Simulation summary

Formula & Space group & Functional & Result \\
\hline
Mg2AuCu & P4/mmm & optB88-vdW & unit cell volume 67.65 Å³; number of atoms in the cell 4 \\
Y4Bi2NbSbSe14 & C2/m & SevenNet-0 (machine-learned potential) & unit cell volume 1254 Å³; number of formula units Z 2 \\
AgScS2 & R3m & r2SCAN+rVV10 & unit cell volume (hexagonal axes, 12 atoms) 246.8 Å³ \\
BaSnHf2O6 & I-42m & PBE & unit cell volume (20 atoms) 287.2 Å³; volume per atom 14.36 Å³ \\